Calculated properties

Task: estimate the GFN1-xTB (tight binding) result for NiAs-type AlP.
Answer: unit cell volume 70.21 Å³ and number of formula units Z 2

Q: What does r²SCAN give for orthorhombic HfNi$_3$ (space group Pmmn)?
A: The unit cell volume (Z = 2) is 101.6 Å³ and the volume per atom is 12.70 Å³.